First-principles data

- AuCs₃IBr (Imm2, no. 44): WC (remark: doubtful: it includes the strain energy of another functional's geometry) Cs₃AuI₂–Cs₃AuBr₂ mixing energy (Immm endmembers as reference) 3.493 meV atom⁻¹